Formula & Space group & Method & Energy above hull [meV/atom] & Cohesive energy [eV/atom] & States at Fermi level [per eV per atom] & Unenhanced Sommerfeld coefficient [mJ/(mol K²)] & Density [g/cm³] \\
\hline
Y$_{2}$ScRhAl$_{3}$Si$_{2}$ & No. 38 & r²SCAN & 7 & 5.10 & 0.28 & 5.94 & 4.61 \\
Ca$_{2}$Rh$_{5}$B$_{4}$ & No. 69 & r²SCAN & 4 & 5.80 & 0.38 & 9.9 & 7.08 \\